{"formula": "Ti6SnBi2", "sg": "P-62m", "xc": "r²SCAN", "calculated fundamental gap including spin–orbit effects [eV]": 0.00}
{"formula": "BaScAu₂Sb₂", "sg": "P3̄m1, no. 164", "xc": "r2SCAN+rVV10", "calculated fundamental gap including spin–orbit effects [eV]": 0.00}
{"formula": "Mg₂Pt₉Ga", "sg": "P4/mmm, no. 123", "xc": "r²SCAN", "calculated fundamental gap including spin–orbit effects [eV]": 0.00}
{"formula": "Mg₃TiPt₁₂", "sg": "P4/mmm, no. 123", "xc": "r²SCAN", "calculated fundamental gap including spin–orbit effects [eV]": 0.00}
{"formula": "Sr₉Tl₄H", "sg": "I4/m, no. 87", "xc": "r²SCAN", "calculated fundamental gap including spin–orbit effects [eV]": 0.00}
{"formula": "HfPd₁₄In", "sg": "P4/mmm, no. 123", "xc": "r²SCAN", "calculated fundamental gap including spin–orbit effects [eV]": 0.00}
{"formula": "Li2ScSbO", "sg": "P4/mmm", "xc": "HSE", "calculated fundamental gap including spin–orbit effects [eV]": 0.00}
{"formula": "Cu₄Sn₂S₅", "sg": "R3̄m, no. 166", "xc": "r²SCAN", "calculated fundamental gap including spin–orbit effects [eV]": 0.00}
{"formula": "Ca₅Bi₂Sb₂", "sg": "Cmce, no. 64", "xc": "HSE", "calculated fundamental gap including spin–orbit effects [eV]": 0.00}